DFT results

* Ba2CuUS5 (space group Cmc2_1): r2SCAN+rVV10 average partial charge on barium by Bader partitioning 1.47 e, average partial charge on copper by Bader partitioning 0.50 e, average partial charge on uranium by Bader partitioning 2.12 e, average partial charge on sulfur by Bader partitioning -1.11 e
* Y2NiIr3 (space group R-3m): r²SCAN average partial charge on yttrium by Bader partitioning 1.68 e, average partial charge on nickel by Bader partitioning -0.16 e, average partial charge on iridium by Bader partitioning -1.07 e